Simulation summary

tetragonal NaTl<sub>2</sub>GdF<sub>6</sub> [I4/m]
functional: r2SCAN shifted to the HSE06 gap
static refractive index n(0): 1.71
electronic dielectric constant: 2.94
589 nm refractive index: 1.74
birefringence Δn at long wavelengths: 0.000
birefringence value (Δn) at λ = 589 nm: 0.002
Abbe no.: 35

orthorhombic MgNiCl<sub>4</sub> [Imma]
functional: r2SCAN+U shifted to the HSE06 gap
static refractive index n(0): 1.78
electronic dielectric constant: 3.18
589 nm refractive index: 1.81
birefringence Δn at long wavelengths: 0.022
birefringence value (Δn) at λ = 589 nm: 0.025
Abbe no.: 38

monoclinic RbZn(HSeO<sub>3</sub>)<sub>2</sub>Cl [P2/c]
functional: r2SCAN shifted to the HSE06 gap
static refractive index n(0): 1.71
electronic dielectric constant: 2.91
589 nm refractive index: 1.73
birefringence Δn at long wavelengths: 0.065
birefringence value (Δn) at λ = 589 nm: 0.070
Abbe no.: 43

trigonal CsGaCr<sub>2</sub>O<sub>8</sub> [P-3m1]
functional: r2SCAN shifted to the HSE06 gap
static refractive index n(0): 1.94
electronic dielectric constant: 3.77
589 nm refractive index: 2.02
birefringence Δn at long wavelengths: 0.012
birefringence value (Δn) at λ = 589 nm: 0.008
Abbe no.: 16

C11H12N4O [C2/c]
functional: r2SCAN+rVV10 shifted to the HSE06 gap
static refractive index n(0): 1.81
electronic dielectric constant: 3.27
589 nm refractive index: 1.87
birefringence Δn at long wavelengths: 0.069
birefringence value (Δn) at λ = 589 nm: 0.074
Abbe no.: 19

ZnSnGe2Cl8 [P-1]
functional: r2SCAN+rVV10 shifted to the HSE06 gap
static refractive index n(0): 2.06
electronic dielectric constant: 4.22
589 nm refractive index: 2.14
birefringence Δn at long wavelengths: 0.090
birefringence value (Δn) at λ = 589 nm: 0.099
Abbe no.: 18

tetragonal Ba<sub>3</sub>HfS<sub>5</sub> [I4/mcm]
functional: r2SCAN+rVV10 shifted to the HSE06 gap
static refractive index n(0): 2.29
electronic dielectric constant: 5.25
589 nm refractive index: 2.43
birefringence Δn at long wavelengths: 0.023
birefringence value (Δn) at λ = 589 nm: 0.030
lowest photon energy with direct absorption coefficient α<sub>dir</sub> ≥ 1 μm⁻¹: 3.06 eV

triclinic C<sub>9</sub>H<sub>13</sub>N<sub>5</sub>S<sub>2</sub> [P-1]
functional: r2SCAN+rVV10 shifted to the HSE06 gap
static refractive index n(0): 1.90
electronic dielectric constant: 3.60
589 nm refractive index: 1.97
birefringence Δn at long wavelengths: 0.480
birefringence value (Δn) at λ = 589 nm: 0.566
Abbe no.: 15